First-principles data

At the r2SCAN+U level, AlNiLiF6 (P42nm, no. 102) shows an E_hull of 0.0 meV per atom and a volumetric mass density of 3.78 g cm⁻³.

According to r2SCAN+rVV10, HgAgSbSe2 (P21/m, no. 11) has an E_hull of 128 meV per atom, a cohesion energy of 2.49 eV per atom, a volumetric mass density of 6.87 g cm⁻³ and a DFT+SOC formation energy of -0.059 eV per atom.

According to r2SCAN+U, TaNpKO6 (Imma, no. 74) has an E_hull of 68 meV per atom and a volumetric mass density of 5.98 g cm⁻³.

According to DFT-r2SCAN, Ac2PH2Cl (P-3m1) has an E_hull of 0.0 meV per atom, a cohesion energy of 4.28 eV per atom, a volumetric mass density of 6.77 g cm⁻³ and a DFT+SOC formation energy of -1.539 eV per atom.

At the r2SCAN+rVV10 level, HoNaK2Cl6 (P21/c, no. 14) (remark: 4f levels left out) shows an E_hull of 9 meV per atom and a volumetric mass density of 2.92 g cm⁻³.

At the r2SCAN+rVV10 level, AgYCa2Se4 (P2/m, no. 10) shows an E_hull of 49 meV per atom, a cohesion energy of 4.68 eV per atom and a volumetric mass density of 4.97 g cm⁻³.

According to r2SCAN+rVV10, Ra2SbI (R-3m, no. 166) has an E_hull of 0.0 meV per atom, a cohesion energy of 3.45 eV per atom, a volumetric mass density of 5.91 g cm⁻³ and a DFT+SOC formation energy of -1.551 eV per atom.

At the DFT-r2SCAN level, Cs2H2P2O7 (C2/c) shows an E_hull of 0.0 meV per atom, a cohesion energy of 4.67 eV per atom and a volumetric mass density of 3.54 g cm⁻³.

At the DFT-r2SCAN level, zinc orthotellurate (C2/c, no. 15) shows an E_hull of 0.0 meV per atom, a cohesion energy of 3.85 eV per atom, a volumetric mass density of 6.07 g cm⁻³ and a DFT+SOC formation energy of -1.465 eV per atom.

At the r2SCAN+U+rVV10 level, MnCeNa2Cl8 (P2/m, no. 10) shows an E_hull of 37 meV per atom and a volumetric mass density of 2.81 g cm⁻³.

According to r2SCAN+rVV10, BaGaBi (P3m1) has an E_hull of 59 meV per atom, a cohesion energy of 3.35 eV per atom, a volumetric mass density of 6.91 g cm⁻³ and a DFT+SOC formation energy of -0.727 eV per atom.

At the DFT-r2SCAN level, HgLaO2Br (P21/m, no. 11) shows an E_hull of 20 meV per atom, a cohesion energy of 4.41 eV per atom, a volumetric mass density of 7.32 g cm⁻³ and a DFT+SOC formation energy of -2.131 eV per atom.

According to r2SCAN+U, FeLi3O4 (P2/c, no. 13) has an E_hull of 0.0 meV per atom and a volumetric mass density of 3.57 g cm⁻³.

According to r2SCAN+rVV10, AgCs2I3 (Pnma, no. 62) has an E_hull of 0.0 meV per atom, a cohesion energy of 2.81 eV per atom, a volumetric mass density of 4.62 g cm⁻³ and a DFT+SOC formation energy of -1.284 eV per atom.

At the r2SCAN+rVV10 level, CuAu2F8 (P-1) shows an E_hull of 15 meV per atom, a cohesion energy of 3.08 eV per atom, a volumetric mass density of 6.97 g cm⁻³ and a DFT+SOC formation energy of -1.387 eV per atom.

At the r2SCAN+rVV10 level, La6RuI10 (P-1) shows an E_hull of 12 meV per atom, a cohesion energy of 4.26 eV per atom, a volumetric mass density of 5.17 g cm⁻³ and a DFT+SOC formation energy of -1.502 eV per atom.